When Sn2Ge3Si7 [Cm] is calculated with PET-MAD-S 1.6 (machine-learned potential), the minimum optical phonon frequency ω_min at the Γ point (imaginary modes negative) is 44.05 cm-1. When SrSn2Si2 [P-3m1] is calculated with PET-OMAD-S (machine-learned potential), the minimum optical phonon frequency ω_min at the Γ point (imaginary modes negative) is 78.96 cm-1. When CaCN2 [R-3m] ((0001)-plane biaxial strain: +0.75%) is calculated with DFT-PBEsol, the minimum optical phonon frequency ω_min at the Γ point (imaginary modes negative) is 246.6 cm-1. When NbMo [P2_1/m] is calculated with DFT-PBEsol, the minimum optical phonon frequency ω_min at the Γ point (imaginary modes negative) is 182.6 cm-1, the dimensionless electron–phonon coupling λel-ph is 0.315 and the electronic mean free path ℓ at room temperature is 13.58 nm. When unstrained TiAl (phase not stated) is measured, the resistivity is 48.5 μΩ cm (fused sample). We ran DFT-r2SCAN on L10 TiAl (+3% biaxial strain in (001), no Poisson relaxation) and found that its minimum optical phonon frequency ω_min at the Γ point (imaginary modes negative) is 262.6 cm-1, its ρab (phonon-limited, 300 K) is 17.56 μΩ cm, its phonon resistivity ρph parallel to c at room temperature is 30.00 μΩ cm, its dimensionless electron–phonon coupling λel-ph is 0.408 and its electronic mean free path ℓ at room temperature is 5.295 nm. We ran DFT-PBEsol on MgZnO2 [P3m1] (+1.5% uniaxial strain along [0001]) and found that its minimum optical phonon frequency ω_min at the Γ point (imaginary modes negative) is 129.1 cm-1, its isotropic average of the lattice thermal conductivity tensor at room temperature is 42.10 W m⁻¹ K⁻¹, its phonon thermal conductivity perpendicular to the c-axis at room temperature is 47.20 W m⁻¹ K⁻¹, its c-axis lattice thermal conductivity at room temperature is 31.89 W m⁻¹ K⁻¹ and its average κL at room temperature (isotopically pure) is 45.75 W m⁻¹ K⁻¹. When Si2N2O [Cmc2_1] (P = 1.5 GPa) is calculated with DFT-PBEsol, the minimum optical phonon frequency ω_min at the Γ point (imaginary modes negative) is 184.9 cm-1, the isotropic average of the lattice thermal conductivity tensor at room temperature is 76.36 W m⁻¹ K⁻¹ and the average κL at room temperature (isotopically pure) is 77.50 W m⁻¹ K⁻¹. When AgZnPS4 [I-4] is calculated with DFT-PBEsol, the minimum optical phonon frequency ω_min at the Γ point (imaginary modes negative) is 54.88 cm-1, the isotropic average of the lattice thermal conductivity tensor at room temperature is 2.217 W m⁻¹ K⁻¹, the phonon thermal conductivity perpendicular to the c-axis at room temperature is 2.153 W m⁻¹ K⁻¹, the c-axis lattice thermal conductivity at room temperature is 2.344 W m⁻¹ K⁻¹ and the average κL at room temperature (isotopically pure) is 2.227 W m⁻¹ K⁻¹. When TiTa2 [Cmcm] is calculated with DFT-PBEsol, the minimum optical phonon frequency ω_min at the Γ point (imaginary modes negative) is 44.17 cm-1. We ran GFN1-xTB (tight binding) on Al2PAs [I-42d] and found that its minimum optical phonon frequency ω_min at the Γ point (imaginary modes negative) is 82.31 cm-1. We ran PET-MAD-S 1.6 (machine-learned potential) on B2AsSb [P-4m2] ((001)-plane biaxial strain: +3.6%) and found that its minimum optical phonon frequency ω_min at the Γ point (imaginary modes negative) is 158.4 cm-1. When rutile ZnF2 [P42/mnm] is calculated with DFT-PBEsol, the minimum optical phonon frequency ω_min at the Γ point (imaginary modes negative) is 61.37 cm-1, the isotropic average of the lattice thermal conductivity tensor at room temperature is 7.700 W m⁻¹ K⁻¹, the phonon thermal conductivity perpendicular to the c-axis at room temperature is 6.739 W m⁻¹ K⁻¹, the c-axis lattice thermal conductivity at room temperature is 9.620 W m⁻¹ K⁻¹ and the average κL at room temperature (isotopically pure) is 7.780 W m⁻¹ K⁻¹. When PtGe [P6_3/mmc] (at the lattice parameters of PtSn) is calculated with DFT-PBEsol, the minimum optical phonon frequency ω_min at the Γ point (imaginary modes negative) is -42.12 cm-1. We ran DFT-PBEsol on HfNiSi [F-43m] (at 4 GPa) and found that its minimum optical phonon frequency ω_min at the Γ point (imaginary modes negative) is 254.8 cm-1, its isotropic average of the lattice thermal conductivity tensor at room temperature is 37.41 W m⁻¹ K⁻¹ and its average κL at room temperature (isotopically pure) is 38.04 W m⁻¹ K⁻¹. When tetragonal BaO2 [I4/mmm] (-2.4% biaxial strain in the (001) plane) is calculated with SevenNet-0 (machine-learned potential), the minimum optical phonon frequency ω_min at the Γ point (imaginary modes negative) is 151.6 cm-1. When B1 HfC (shear strain of +3% between the [001] and [110] directions) is calculated with DFT-r2SCAN, the minimum optical phonon frequency ω_min at the Γ point (imaginary modes negative) is 409.8 cm-1. When Mo3Al [Immm] is calculated with DFT-PBEsol, the minimum optical phonon frequency ω_min at the Γ point (imaginary modes negative) is 159.9 cm-1, the dimensionless electron–phonon coupling λel-ph is 0.562 and the electronic mean free path ℓ at room temperature is 4.175 nm. We ran DFT-r2SCAN on Ru5Pt [R32] and found that its minimum optical phonon frequency ω_min at the Γ point (imaginary modes negative) is 132.8 cm-1. When rock-salt LiCl [Fm-3m] ((110)-plane biaxial strain: -1.5%) is calculated with DFT-PBEsol, the minimum optical phonon frequency ω_min at the Γ point (imaginary modes negative) is 212.3 cm-1. We ran GFN1-xTB (tight binding) on BN [F-43m] ((001)-plane biaxial strain: -4.5%) and found that its minimum optical phonon frequency ω_min at the Γ point (imaginary modes negative) is 1065 cm-1. We ran DFT-r2SCAN on NbTi3N4 [Cmmm] and found that its minimum optical phonon frequency ω_min at the Γ point (imaginary modes negative) is 146.5 cm-1. We ran DFT-r2SCAN on TaWSi [P3m1] and found that its minimum optical phonon frequency ω_min at the Γ point (imaginary modes negative) is 96.15 cm-1. When ZrMoN2 [P-6m2] is calculated with DFT-r2SCAN, the minimum optical phonon frequency ω_min at the Γ point (imaginary modes negative) is 130.3 cm-1, the ρab (phonon-limited, 300 K) is 64.23 μΩ cm, the phonon resistivity ρph parallel to c at room temperature is 105.3 μΩ cm, the dimensionless electron–phonon coupling λel-ph is 0.549 and the electronic mean free path ℓ at room temperature is 3.001 nm. We ran optB88-vdW on Ga2InAs2Sb [I-4m2] and found that its minimum optical phonon frequency ω_min at the Γ point (imaginary modes negative) is 56.35 cm-1. When Y2InN3 [P-3m1] is calculated with DFT-PBE, the minimum optical phonon frequency ω_min at the Γ point (imaginary modes negative) is 90.50 cm-1. When NbZr2TiN4 [P4/mmm] is calculated with DFT-r2SCAN, the minimum optical phonon frequency ω_min at the Γ point (imaginary modes negative) is 150.3 cm-1. When ZnO (P63mc) is measured, the thermal conductivity is 60 W/(m K) (ceramic, 298 K, 0.5% porosity), the thermal conductivity is 60 W/(m K) (wurtzite, in the basal plane) and the thermal conductivity is 54 W/(m K) (single crystal, along c, 300 K). When wurtzite ZnO [P63mc] is calculated with DFT-PBEsol, the minimum optical phonon frequency ω_min at the Γ point (imaginary modes negative) is 94.81 cm-1, the isotropic average of the lattice thermal conductivity tensor at room temperature is 47.27 W m⁻¹ K⁻¹, the phonon thermal conductivity perpendicular to the c-axis at room temperature is 45.01 W m⁻¹ K⁻¹, the c-axis lattice thermal conductivity at room temperature is 51.80 W m⁻¹ K⁻¹ and the average κL at room temperature (isotopically pure) is 52.60 W m⁻¹ K⁻¹. When NiTe [P6_3/mmc] (at the lattice parameters of PdTe) is calculated with DFT (LDA), the minimum optical phonon frequency ω_min at the Γ point (imaginary modes negative) is 42.00 cm-1. We ran DFT-PBE on Ru3Ag [P4/mmm] and found that its minimum optical phonon frequency ω_min at the Γ point (imaginary modes negative) is 102.5 cm-1. We ran PET-OMat-S (machine-learned potential) on zinc-blende SiGe [F-43m] ((001)-plane biaxial strain: -0.8%) and found that its minimum optical phonon frequency ω_min at the Γ point (imaginary modes negative) is 402.7 cm-1, its isotropic average of the lattice thermal conductivity tensor at room temperature is 116.4 W m⁻¹ K⁻¹, its phonon thermal conductivity perpendicular to the c-axis at room temperature is 115.4 W m⁻¹ K⁻¹, its c-axis lattice thermal conductivity at room temperature is 118.3 W m⁻¹ K⁻¹ and its average κL at room temperature (isotopically pure) is 161.4 W m⁻¹ K⁻¹. We ran DFT (LDA) on hcp Sr and found that its minimum optical phonon frequency ω_min at the Γ point (imaginary modes negative) is 42.95 cm-1. We ran DFT (LDA) on Sb2Te3 [R-3m] (+3% biaxial strain in (0001), no Poisson relaxation) and found that its minimum optical phonon frequency ω_min at the Γ point (imaginary modes negative) is 47.73 cm-1.